When La4Ta4W5O27 (P-3c1) (wavelength: 633, thickness: 10) is calculated with r²SCAN, the contrast of the reflectance between polarisations at 633 nm is 1 points, the mean absorption of a small sphere in water from 400 to 700 nm is 21.9 μm² per μm³, the mean absorption of a small sphere in water from 700 to 1350 nm is 34.5 μm² per μm³ and the mean ε2 of the transitions between bands from 800 to 2500 nm is 6.7.